DFT results

At the DFT (PBEsol) level, the (10-11) face of Ge3Se5 [P-3m1] shows an E_surf of 0.30 J/m^2.
At the r2SCAN meta-GGA level, the (010) face of Sr8Fe3N8 [C2/m] shows an E_surf of 0.72 J/m^2.
At the r2SCAN meta-GGA level, the (010) face of Cu2ZnSnTe2Se2 [P1] shows an E_surf of 0.41 J/m^2.
At the r2SCAN meta-GGA level, the (041) surface of CsErZnTe3 [Cmcm] shows an E_surf of 0.31 J/m^2.
According to r²SCAN+D3(BJ), the (10-10) surface of V2W [P-3m1] (3.7 Å film) has an E_surf of 3.44 J/m^2.
According to DFT (PBEsol), the (10-11) face of Pd2AuSn4 [R-3m] (slab thickness = 11.2 Å) has an E_surf of 0.75 J/m^2.
At the GAM level, the (010) surface of HgSn3SbP [P21/m] (7.9 Å film) (remark: doubtful: it includes the strain energy of another functional's geometry) shows an E_surf of 0.14 J/m^2.
At the r2SCAN meta-GGA level, the (021) face of ScMgNi [Cmcm] (outermost layer Sc, subsurface MgNi) shows an E_surf of 1.40 J/m^2.
According to r2SCAN meta-GGA, the (100) face of CsUVO6 [P21/c] (outermost layer Cs, subsurface O) has an E_surf of 0.29 J/m^2.
At the r2SCAN meta-GGA level, the (111) face of Ir3Ga3Ge4 [Im-3m] shows an E_surf of 1.18 J/m^2.
At the r²SCAN+U level, the (001) face of farringtonite-type MgCo2(PO4)2 (outermost layer a half layer of Mg, subsurface O) shows an E_surf of 0.85 J/m^2.
According to r2SCAN meta-GGA, the (131) surface of Mn3Al2Ge [Cmmm] has an E_surf of 1.25 J/m^2.
At the r2SCAN meta-GGA level, the (01-15) surface of Ba2Ca2Al15 [R-3m] shows an E_surf of 0.63 J/m^2.
According to DFT (PBEsol), the (010) face of LiCN [Pnma] (slab thickness = 9.1 Å) has an E_surf of 0.15 J/m^2.
At the r2SCAN meta-GGA level, the (010) face of wurtzite-derived Zn3MoN4 shows an E_surf of 0.97 J/m^2.
At the r2SCAN meta-GGA level, the (102) surface of Ga2SbAs [I-42d] shows an E_surf of 0.62 J/m^2.